Crystal  Symmetry  Functional  Remark  Result
orthorhombic strontium niobium arsenide Sr3Nb2As4  No. 31  DFT (r2SCAN)  -  magnetic moment per formula unit 0.00 μB
Hf3NbFe2  Fd-3m  DFT (r2SCAN)  -  magnetic moment 0.00 μB/formula unit
cubic francium molybdenum silver iodide Fr2MoAgI6  No. 225  WC  another spin order may be lower  net magnetic moment per formula unit 3.0 μB
MgGa2TiO6  Pna21  DFT (r2SCAN)  -  magnetic moment 0.00 μB/formula unit
tetragonal intermetallic MgBi  No. 129  DFT (r2SCAN)  -  magnetic moment 0.00 μB/formula unit
orthorhombic intermetallic Ru3Co  No. 65  DFT-LDA  doubtful; other calculations of this phase find no net moment  net moment 2.51 μB/formula unit
cubic intermetallic Sc4Mg3Cu  No. 229  DFT (r2SCAN)  -  total magnetic moment 0.00 μB per formula unit
cubic intermetallic Cu2HfGa  No. 225  DFT (r2SCAN)  -  net magnetic moment 0.00 μB per formula unit
β-Nb2C  -  DFT (r2SCAN)  -  net moment 0.00 μB per formula unit
orthorhombic intermetallic Sc6MgIr5  No. 71  DFT (r2SCAN)  -  magnetic moment 0.00 μB/formula unit
tetragonal calcium nickel platinum germanide Ca2Ni3PtGe4  No. 115  DFT (r2SCAN)  -  magnetic moment 0.56 μB per formula unit
cubic intermetallic Ce7Ga  No. 225  DFT (r2SCAN)  the magnetic order is undecided  total magnetic moment per formula unit 0.00 μB